r2SCAN+rVV10 with HSE06 band edges gives the point defect Cl_O in SnPO3F (tin(II) monofluorophosphate) [P21/c, monoclinic] (site 4e at 0.24 0.58 0.98, in the growth that favours it most) a formation energy with Fermi level in mid gap of 1.74 eV.